Calculated properties

Calculations on BaCu2GeS4 in P3121 with rVV10 yield a cell volume V of 537.1 Å³ and a number of formula units Z of 3.
With rev-vdW-DF2, we obtain for TaFeIr2 in I-4m2 (remark: not the ground state) a cell volume V of 113.3 Å³, a number of atoms in the cell of 8 and a volume per atom of 14.17 Å³.
Calculations on BaLaFe8 in P-3m1 with r2SCAN meta-GGA yield a cell volume V (Z = 2) of 383.4 Å³.
Calculations on Cu9Hg2Ge in P4/mmm with HISS yield a cell volume V of 163.8 Å³, a number of formula units Z of 1 and a volume per atom of 13.65 Å³.
With r²SCAN+D4, we obtain for CrP4 in C2/c a cell volume V (20 atoms) of 305.2 Å³ and a volume per atom of 15.26 Å³.
Calculations on FrPtH2 in Cmcm with DFT (PBEsol) yield a cell volume V (16 atoms) of 360.0 Å³.
With DFT-LDA, we obtain for TiHf3SSe7 in P3m1 a cell volume V of 264.5 Å³ and a number of atoms in the cell of 12.
Calculations on B3AlN2As2 in P3m1 with GFN1-xTB (tight binding) yield a cell volume V of 88.62 Å³ and a number of atoms in the cell of 8.